Y2Pt4Ga3Ge [P-4m2]; r²SCAN; hyperbolic bandwidth 0.00 eV; mean imaginary dielectric constant ε₂ due to interband transitions at wavelengths of 800 to 2500 nm 47
Y₅GaS₄ [I4/m, tetragonal]; r²SCAN; hyperbolic bandwidth 0.00 eV; mean imaginary dielectric constant ε₂ due to interband transitions at wavelengths of 800 to 2500 nm 14
PdCu₄Al₂ [I4/mmm, tetragonal]; r²SCAN; hyperbolic bandwidth 0.00 eV; mean imaginary dielectric constant ε₂ due to interband transitions at wavelengths of 800 to 2500 nm 33
ordered LaPt₂Sn₁.₅Ge₀.₅ [P4̄m2, tetragonal]; r²SCAN; hyperbolic bandwidth 0.00 eV; mean imaginary dielectric constant ε₂ due to interband transitions at wavelengths of 800 to 2500 nm 33
LiRhGa₅ [P4/mmm, tetragonal]; r²SCAN; hyperbolic bandwidth 0.00 eV; mean imaginary dielectric constant ε₂ due to interband transitions at wavelengths of 800 to 2500 nm 48
LaMg3Ru [P21/m]; r²SCAN; hyperbolic bandwidth 0.00 eV; mean imaginary dielectric constant ε₂ due to interband transitions at wavelengths of 800 to 2500 nm 46
La2Pd3Zn4Sn [P-4m2]; r²SCAN; hyperbolic bandwidth 0.00 eV; mean imaginary dielectric constant ε₂ due to interband transitions at wavelengths of 800 to 2500 nm 39
Sc₂Ni₃ [Immm, orthorhombic]; r²SCAN; hyperbolic bandwidth 0.00 eV; mean imaginary dielectric constant ε₂ due to interband transitions at wavelengths of 800 to 2500 nm 33
CuSc₂SeS₃ [R3̄m, rhombohedral]; r²SCAN; hyperbolic bandwidth 0.00 eV; mean imaginary dielectric constant ε₂ due to interband transitions at wavelengths of 800 to 2500 nm 7.7
Ca2SbAs2 [P4/mbm]; r²SCAN+rVV10; hyperbolic bandwidth 0.03 eV; mean imaginary dielectric constant ε₂ due to interband transitions at wavelengths of 800 to 2500 nm 35
Zr₂N [R3̄m, rhombohedral]; r²SCAN; hyperbolic bandwidth 0.00 eV; mean imaginary dielectric constant ε₂ due to interband transitions at wavelengths of 800 to 2500 nm 31
Y₂RhSn [P2₁/m, monoclinic]; r²SCAN; hyperbolic bandwidth 0.00 eV; mean imaginary dielectric constant ε₂ due to interband transitions at wavelengths of 800 to 2500 nm 37